DFT results

Compound & Space group & Method & Elastic constant (C11) [GPa] & Elastic constant (C12) [GPa] & Elastic constant (C13) [GPa] & Elastic constant (C33) [GPa] & Elastic constant (C44) [GPa] & Elastic constant (C14) [GPa] \\
\hline
Ta2AuC & R-3m & r²SCAN & 365 & 143 & 168 & 381 & 97.9 & 37.6 \\